{"formula": "Bi2PS2", "sg": "C2/m", "xc": "MACE-MPA-0 (machine-learned potential)", "unit-cell volume [Å³]": 524.9, "number of atoms in the cell": 20}
{"formula": "chalcopyrite magnesium silicon phosphide", "xc": "DFT (PBE)", "unit cell volume (16 atoms) [Å³]": 339.0, "volume per atom [Å³]": 21.19}
{"formula": "B2 GdRh", "xc": "revPBE", "cell volume V (Z = 1) [Å³]": 42.42, "volume per atom [Å³]": 21.21}
{"formula": "tetragonal BaAu2P2", "sg": "I4/mmm", "xc": "DFT (r2SCAN)", "conventional cell volume (Z = 2) [Å³]": 212.9}
{"formula": "tetragonal Mn8AlSi7N16", "sg": "I-4", "xc": "DFT (r2SCAN)", "unit-cell volume [Å³]": 677.8, "number of atoms in the cell": 64}
{"formula": "rhombohedral LiSn2Sb2", "sg": "R-3m", "xc": "vdW-DF-cx", "volume of the unit cell (hexagonal axes) [Å³]": 403.8, "number of atoms in the cell": 15}
{"formula": "orthorhombic manganese telluride", "sg": "Pnma", "xc": "r2SCAN+rVV10", "unit-cell volume [Å³]": 238.2, "number of atoms in the cell": 8, "volume per atom [Å³]": 29.77}
{"formula": "monoclinic HgPb2ICl3", "sg": "Cm", "xc": "MACE-MPA-0 (machine-learned potential)", "remark": "doubtful: it relaxed to a cell whose proportions differ from the given one's by over 8%", "cell volume (14 atoms) [Å³]": 602.2}
{"formula": "cubic RbKNaSb", "sg": "F-43m", "xc": "DFT (PBEsol)", "unit cell volume (16 atoms) [Å³]": 539.1}
{"formula": "LiScAs2O7", "sg": "C2", "xc": "DFT (PBE)", "unit cell volume (Z = 2) [Å³]": 285.4}
{"formula": "hexagonal AcSeF", "sg": "P63/mmc", "xc": "DFT (r2SCAN)", "unit cell volume [Å³]": 139.7, "number of atoms in the cell": 6, "volume per atom [Å³]": 23.28}
{"formula": "tetragonal InSc2AlN4", "sg": "P-4m2", "xc": "DFT-LDA", "unit cell volume [Å³]": 105.6, "number of formula units Z": 1}
{"formula": "triclinic La2CdAs2P2", "sg": "P-1", "xc": "DFT (r2SCAN)", "cell volume V (Z = 2) [Å³]": 355.5, "volume per atom [Å³]": 25.39}
{"formula": "rhombohedral GaAlP2", "sg": "R3m", "xc": "MACE-MPA-0 (machine-learned potential)", "conventional cell volume (hexagonal axes) [Å³]": 250.0, "number of formula units Z": 3}
{"formula": "tetragonal Cs2TaNiAs2", "sg": "P-4m2", "xc": "r2SCAN+rVV10", "conventional cell volume [Å³]": 201.0, "number of atoms in the cell": 6}
{"formula": "tetragonal LuBi2O4Cl", "sg": "P4/mmm", "xc": "hybrid DFT (HSE06)", "unit cell volume [Å³]": 131.5, "number of formula units Z": 1, "volume per atom [Å³]": 16.44}